Within hybrid DFT (HSE06), hafnium nickel silicide (Hf2NiSi2) [C2/m, no. 12] is found to have a volume of the conventional unit cell (20 atoms) of 310.4 Å³ and a volume per atom of 15.52 Å³.
Na3BSeS2 [C2/c] was studied in r²SCAN+D3(BJ), where its volume of the conventional unit cell (28 atoms) equals 584.6 Å³.